Simulation summary

DFT-r2SCAN predicts that CaThH₄ (P4/mmm, #123) has a convex hull distance ΔE_hull of 0.0 meV/atom, a cohesion energy of 3.51 eV atom⁻¹, a density of states at the Fermi energy of 0.24 per eV per atom, an unrenormalised electronic heat capacity coefficient of 3.48 mJ/(mol K²), a ρ_calc of 5.75 g cm⁻³ and a DFT+SOC formation energy of -0.620 eV atom⁻¹.

PBEsol+DMFT gives dititanium nitride (Ti2N) (P6₃/mmc, #194) a γ of 9.183 mJ/(mol K²).

PBEsol+DMFT gives NbHf₃C₄ (Pmmm, #47) a γ of 3.968 mJ/(mol K²).

In the lab, NpB2 (P6/mmm) shows a density of 12.47 g/cm³ (hexagonal, theoretical density from lattice). DFT-r2SCAN gives NpB2 (P6/mmm) a convex hull distance ΔE_hull of 0.0 meV/atom, a cohesion energy of 6.13 eV atom⁻¹, a density of states at the Fermi energy of 0.59 per eV per atom, an unrenormalised electronic heat capacity coefficient of 4.17 mJ/(mol K²), a ρ_calc of 12.37 g cm⁻³ and a DFT+SOC formation energy of -0.574 eV atom⁻¹.

PBEsol+DMFT gives CrSn₄ (Im3̄m, #229) (on the lattice of CrAl4) a γ of 30.445 mJ/(mol K²).

r2SCAN+rVV10 gives potassium terephthalate (C8H4K2O4) (P2₁/c, #14) a 50 K vibrational entropy of 29 J/(mol K), a 100 K vibrational entropy of 83 J/(mol K), a 200 K vibrational entropy of 178 J/(mol K), a 298 K vibrational entropy of 254 J/(mol K), a 600 K vibrational entropy of 439 J/(mol K) and a 1000 K vibrational entropy of 616 J/(mol K).

DFT-PBEsol predicts that CaMg2La (Fm-3m) has a wavenumber of the lowest-lying optical phonon at the Brillouin zone centre (negative if imaginary) of 140.2 cm-1, an average linear thermal expansion coefficient at 300 K of 15.44 10⁻⁶/K, a Gruneisen gamma at 300 K of 1.096, a C_p(300 K) of 99.96 J/(mol K) and a S at 298.15 K of 155.52 J/(mol K).

r2SCAN+U predicts that ZnInMoO₄ (Imma, #74) has a 50 K vibrational entropy of 8.4 J/(mol K), a 100 K vibrational entropy of 33.6 J/(mol K), a 200 K vibrational entropy of 89.6 J/(mol K), a 298 K vibrational entropy of 139.3 J/(mol K), a 600 K vibrational entropy of 245.7 J/(mol K) and a 1000 K vibrational entropy of 331.8 J/(mol K).

r2SCAN+U gives Ni9O10 (P-1) a 50 K vibrational entropy of 10 J/(mol K), a 100 K vibrational entropy of 59 J/(mol K), a 200 K vibrational entropy of 203 J/(mol K), a 298 K vibrational entropy of 338 J/(mol K), a 600 K vibrational entropy of 627 J/(mol K) and a 1000 K vibrational entropy of 861 J/(mol K).

DFT-r2SCAN gives SrNiAuSn₂ (P4/nmm, #129) a convex hull distance ΔE_hull of 58 meV/atom, a cohesion energy of 3.79 eV atom⁻¹, a density of states at the Fermi energy of 0.42 per eV per atom, an unrenormalised electronic heat capacity coefficient of 4.90 mJ/(mol K²), a ρ_calc of 8.57 g cm⁻³ and a DFT+SOC formation energy of -0.517 eV atom⁻¹.

DFT-r2SCAN gives Nb2ZnAl3 (P63/mmc) a convex hull distance ΔE_hull of 25 meV/atom, a cohesion energy of 4.59 eV atom⁻¹, a density of states at the Fermi energy of 0.29 per eV per atom, an unrenormalised electronic heat capacity coefficient of 4.02 mJ/(mol K²) and a ρ_calc of 5.96 g cm⁻³.

DFT-r2SCAN predicts that Mg₇In₄Sn (P3̄m1, #164) has a convex hull distance ΔE_hull of 87 meV/atom, a cohesion energy of 2.15 eV atom⁻¹, a density of states at the Fermi energy of 0.39 per eV per atom, an unrenormalised electronic heat capacity coefficient of 11.0 mJ/(mol K²), a ρ_calc of 4.43 g cm⁻³ and a DFT+SOC formation energy of -0.079 eV atom⁻¹.

PBEsol+DMFT predicts that TiIr₂Ga (P4/mmm, #123) has a γ of 4.840 mJ/(mol K²).

DFT-r2SCAN gives ScMg₄ (I4/m, #87) a convex hull distance ΔE_hull of 58 meV/atom, a cohesion energy of 2.14 eV atom⁻¹, a density of states at the Fermi energy of 0.65 per eV per atom, an unrenormalised electronic heat capacity coefficient of 7.65 mJ/(mol K²) and a ρ_calc of 2.05 g cm⁻³.

PBEsol+DMFT gives B2 HfNi (Pm3̄m, #221) a γ of 4.450 mJ/(mol K²).

PBEsol+DMFT predicts that PdAuSb₄ (P4/mmm, #123) has a γ of 5.226 mJ/(mol K²).

PBEsol+DMFT predicts that SrPd₂O₆ (P3̄1m, #162) has a γ of 23.526 mJ/(mol K²).

PBEsol+DMFT gives SrScNi₂Ga₂ (P3̄m1, #164) a γ of 12.846 mJ/(mol K²).

r2SCAN+rVV10 gives Ca₅In₂Bi₆ (Pbam, #55) a convex hull distance ΔE_hull of 0.0 meV/atom, a cohesion energy of 3.22 eV atom⁻¹, a density of states at the Fermi energy of 0.17 per eV per atom, an unrenormalised electronic heat capacity coefficient of 5.3 mJ/(mol K²), a ρ_calc of 6.82 g cm⁻³ and a DFT+SOC formation energy of -0.776 eV atom⁻¹.

r2SCAN+rVV10 predicts that C2H4O2 (Pna21) has a C_V,m at 50 K of 24.0 J/(mol K), a C_V,m at 100 K of 44.0 J/(mol K), a C_V,m at 200 K of 62.4 J/(mol K), a C_V,m at 298 K of 78.4 J/(mol K), a C_V,m at 600 K of 120.8 J/(mol K) and a C_V,m at 1000 K of 152.8 J/(mol K).

PBEsol+DMFT gives Ti₄NbGa₃ (I4/mmm, #139) a γ of 9.704 mJ/(mol K²).

DFT-r2SCAN predicts that Cu₇In₃ with 14/28 of the Cu sublattice occupied by Zn (remark: it fails the test of stability) has a volume change relative to the constituent elements of -4.71 %, a ΔH_f of -0.00653 eV/atom and a reaction energy for formation from competing phases of 0.072 eV/atom.

DFT-r2SCAN predicts that La₃Cu₉Zn₂ (Immm, #71) has a convex hull distance ΔE_hull of 33 meV/atom, a cohesion energy of 3.73 eV atom⁻¹, a density of states at the Fermi energy of 0.45 per eV per atom, an unrenormalised electronic heat capacity coefficient of 15.0 mJ/(mol K²) and a ρ_calc of 7.72 g cm⁻³.

PBEsol+DMFT predicts that Rh₂CdIn₃ (Fmmm, #69) has a γ of 7.500 mJ/(mol K²).